Calculated properties

Formula & Symmetry & Case & Functional & Remark & Result \\
\hline
GdSn3V7WO28 & P1, #1 & - & HSE06 hybrid DFT & - & theoretical least direct gap 4.18 eV \\
KH3NBr & P21, #4 & - & GGA-PBEsol & - & formation energy -0.9 eV/atom \\
SrAu2ZnIn & I-4m2, #119 & - & r2SCAN meta-GGA & - & states at the Fermi level per eV per atom of its element (Sr 4d) 0.66; states at the Fermi level per eV per atom of its element (Au 5d) 0.084; states at the Fermi level per eV per atom of its element (Zn 3d) 0.006; states at the Fermi level per eV per atom of its element (In 5s) 0.081; states at the Fermi level per eV per atom of its element (In 5p) 0.70 \\
KLa2NbO6 & C2/m, #12 & holes & HSE06 + spin-orbit coupling & The holes are so heavy that they may hop rather than move in bands, which the calculation assumes & Seebeck coefficient at 900 K (doping 1e+18 per cm³) 841 μV/K; Seebeck coefficient at 900 K (doping 1e+19 per cm³) 643 μV/K; Seebeck coefficient at 900 K (doping 1e+20 per cm³) 444 μV/K; Seebeck coefficient at 900 K (doping 1e+21 per cm³) 245 μV/K \\